{"formula": "Tm₃Sc₂Al₃O₁₂ garnet", "case": "temperature: 300, grain: 20", "xc": "DFT-PBEsol", "lattice thermal conductivity along c at 300 K by the Boltzmann equation in PBEsol [W/(m K)]": 3.99}